{"formula": "Ca3Pd4Sb2", "sg": "C2/m, monoclinic", "xc": "r2SCAN meta-GGA", "states at the Fermi level [per eV per atom]": 0.22}
{"formula": "NdCrS3", "sg": "Pnma", "xc": "r2SCAN meta-GGA", "net moment without 4f moments [μB per formula unit]": 0.00}
{"formula": "Mn2CoRu", "sg": "P4/mmm, tetragonal", "xc": "r2SCAN meta-GGA", "magnetisation [T]": 1.69, "spin polarisation at Fermi level [%]": 59}
{"formula": "CdUO4", "sg": "Cmmm", "xc": "r2SCAN meta-GGA", "strongest infrared line [cm-1]": 597, "strongest infrared line's intensity [km/mol]": 2162, "total infrared intensity [km/mol]": 5775, "highest polar longitudinal frequency [cm-1]": 795}
{"formula": "NiRhP", "sg": "P4/nmm", "xc": "r2SCAN meta-GGA", "resistivity rise at 300 K [% per K]": 0.37, "resistivity at 77 K [μΩ cm]": 3.2, "resistivity of 8nm wire along best of three axes at 300 K [μΩ cm]": 60, "current weighted mean free path at 300 K [nm]": 17, "Drude lifetime at 300 K [fs]": 25, "electronic thermal conductivity by Wiedemann Franz at 300 K [W/(m K)]": 38}
{"formula": "La6Bi3As2Se", "sg": "C2/m, monoclinic", "xc": "r²SCAN+rVV10", "field gradient Vzz (As) [×10²¹ V/m²]": -0.99, "field gradient's asymmetry (As)": 0.34, "quadrupole coupling size (As) [MHz]": 7.43, "highest NQR line (As) [MHz]": 3.79, "field gradient Vzz (Se) [×10²¹ V/m²]": -1.90, "field gradient's asymmetry (Se)": 0.48}
{"formula": "Cs3Pb2CuCl9", "sg": "C2/m, monoclinic", "xc": "r²SCAN+U+rVV10", "energy above hull [meV/atom]": 20, "density [g/cm³]": 4.26, "formation energy with spin-orbit coupling [eV/atom]": -1.597}
{"formula": "C7H19Cl2CuN3", "sg": "P-1", "xc": "r²SCAN+rVV10 shifted to the HSE06 gap", "refractive index at long wavelengths": 1.66, "electronic permittivity": 2.75, "refractive index at 589 nm": 1.68, "birefringence at long wavelengths": 0.066, "birefringence at 589 nm": 0.087, "Abbe number": 32}
{"formula": "LaYCN2O2", "sg": "P3m1", "case": "at 5 GPa", "xc": "G0W0+BSE", "remark": "doubtful", "binding energy of the lowest direct exciton [eV]": 0.785, "refractive index at 589 nm with excitons": 2.109}
{"formula": "SrTiPd2", "sg": "P4/mmm, tetragonal", "xc": "r2SCAN meta-GGA", "electrons per atom (filled shells, Ti 3d)": 2.8, "band centre from the Fermi level (filled shells, Ti 3d) [eV]": -2.14, "electrons per atom (filled shells, Pd 4d)": 9.4, "band centre from the Fermi level (filled shells, Pd 4d) [eV]": -3.38}
{"formula": "cadmium bromide/gallium(II) sulfide van der Waals heterostructure", "xc": "HSE06 with r²SCAN's spin-orbit shift", "calculated lower sheet's gap [eV]": 3.30, "calculated upper sheet's gap [eV]": 4.38}
{"formula": "rhombohedral zinc metatitanate (0001) on top of rhombohedral molybdenum disulfide (0001)", "xc": "r²SCAN+rVV10", "work of separation [J/m²]": 0.532, "shortest distance across [Å]": 2.58, "interface dipole [eV]": 0.562}
{"formula": "AgMg2InS4", "sg": "I-42m, tetragonal", "case": "V_Mg", "xc": "r²SCAN with HSE06 band edges", "remark": "further charges may be stable", "transition level above valence band (-1/-2) [eV]": 1.58, "transition level below conduction band (-1/-2) [eV]": 1.24}
{"formula": "Al2O3", "sg": "P-31c", "experiment": "Al2O3 (hexagonal, R-3c): density 3970 kg/m³; Al2O3 (phase not stated): shear modulus 160 GPa (298 K), Young's modulus 390 GPa (filament), bulk modulus 253 GPa; Al2O3 (α, R-3c): Poisson's ratio 0.22", "xc": "r2SCAN meta-GGA", "shear modulus [GPa]": 140, "Young's modulus [GPa]": 344, "Poisson ratio": 0.23, "density [g/cm³]": 3.78, "hydrostatic bulk modulus [GPa]": 206, "universal anisotropy index": 0.52}
{"formula": "CuSeO3", "sg": "P2_1/c, monoclinic", "case": "calculated at 600 K", "xc": "r²SCAN+rVV10", "frequency below which heat is carried in 100 nm grains (50%) [cm-1]": 55, "frequency below which heat is carried in 100 nm grains (90%) [cm-1]": 212}
{"formula": "(100)-oriented ZrMn4Al surface", "sg": "F-43m, cubic", "case": "terminated by Zr over 2 Mn and, on the other side, terminated by 2 Mn over Al", "xc": "r2SCAN meta-GGA", "mean surface energy [J/m²]": 2.03, "mean tensile surface stress averaged over directions [N/m]": 0.0}
{"formula": "Ti2Co2Cu2GaAl", "sg": "P-4m2, tetragonal", "case": "V_Ti⁰ (site 2 of 2), relative to the pure elements, supercell of 32 atoms", "xc": "DFT (PBEsol)", "formation energy [eV]": 1.34}
{"formula": "Ge2I3Br", "sg": "C2/m, monoclinic", "xc": "r²SCAN+rVV10", "energy above hull [meV/atom]": 11, "cohesive energy [eV/atom]": 2.69, "density [g/cm³]": 4.87, "formation energy with spin-orbit coupling [eV/atom]": -0.350}
{"formula": "Ba4CaLa3Te8", "sg": "R-3m", "xc": "r²SCAN+rVV10", "shear modulus [GPa]": 23.4, "Young's modulus [GPa]": 59.4, "Poisson ratio": 0.27, "density [g/cm³]": 5.61, "hydrostatic bulk modulus [GPa]": 43.1, "universal anisotropy index": 2.3}
{"formula": "Zr4GaSb", "sg": "P4/mcc", "xc": "r2SCAN meta-GGA", "mean Bader basin volume (Zr) [Å³]": 19.8, "mean Bader basin volume (Ga) [Å³]": 22.9, "mean Bader basin volume (Sb) [Å³]": 27.2}
{"formula": "Ni3V2S8", "sg": "Pbam, orthorhombic", "xc": "HSE06 hybrid DFT", "calculated band gap [eV]": 0.83}
{"formula": "Na3AsS3", "sg": "P2_13, cubic", "case": "S_As, growth conditions giving the lowest defect formation energy", "xc": "r²SCAN with HSE06 band edges", "formation energy with Fermi level at valence band top (charge +1) [eV]": -0.57, "formation energy with Fermi level at valence band top (charge 0) [eV]": 1.16, "formation energy with Fermi level at valence band top (charge -1) [eV]": 2.58}
{"formula": "C15H9Br3N2O4S", "sg": "P-1, triclinic", "xc": "r²SCAN+rVV10", "mean Bader charge (C) [e]": 0.18, "mean Bader charge (H) [e]": 0.24, "mean Bader charge (O) [e]": -1.30, "mean Bader charge (N) [e]": -1.38, "mean Bader charge (S) [e]": 3.21, "mean Bader charge (Br) [e]": -0.04}
{"formula": "NbPdAu2", "sg": "P4/mmm, tetragonal", "xc": "r2SCAN meta-GGA", "states at the Fermi level per eV per atom of its element (Nb 4d)": 0.98, "states at the Fermi level per eV per atom of its element (Pd 4d)": 0.33, "states at the Fermi level per eV per atom of its element (Au 5d)": 0.11}